| Compound | Space group | Functional | Result |
|---|---|---|---|
| monoclinic Sb4Se3Te3 | C2/m | DFT (PBEsol) | unit cell volume 577.1 Å³; number of formula units Z 2 |
| NpIrSn | P-62m | SevenNet-0 (machine-learned potential) | unit cell volume (9 atoms) 191.5 Å³ |
| trigonal Co5Ge | P-3m1 | DFT (r2SCAN) | unit cell volume 68.00 Å³; number of formula units Z 1 |
| tetragonal LaCaSi4 | I-4m2 | r2SCAN+SOC | unit cell volume 257.3 Å³; number of atoms in the cell 12 |